Simulation summary

a-SiLaAlOx (Si:La:Al = 60:26:14)
functional: r2SCAN+rVV10
remark: a learned potential made the glass
vibrational entropy at 300 K: 2.04 k_B per atom
vibrational zero-point energy: 90.2 meV per atom